wolframite-type InVO4 (P2/c), Si on V's site by r2SCAN with HSE06 band edges → emission FWHM at 300 K for electron capture in charge state 0 0.53 eV